{"compound": "monoclinic K2TmSbTe4", "space_group": "P2/m, no. 10", "method": "r2SCAN+rVV10", "electron density of states mass [m_e]": 0.32, "effective density of conduction states at 300 K [per cm³]": 4.5e+18, "distance to the next conduction band [eV]": 0.66, "hole mass [m_e]": 0.93, "hole density of states mass [m_e]": 3.2, "effective density of valence states at 300 K [per cm³]": 1.4e+20}
{"compound": "monoclinic AgPb2Br5", "space_group": "C2/c, no. 15", "method": "r2SCAN+rVV10", "electron density of states mass [m_e]": 2.4, "effective density of conduction states at 300 K [per cm³]": 9.3e+19, "distance to the next conduction band [eV]": 0.00, "hole mass [m_e]": 1.0, "hole density of states mass [m_e]": 2.0, "effective density of valence states at 300 K [per cm³]": 7.2e+19}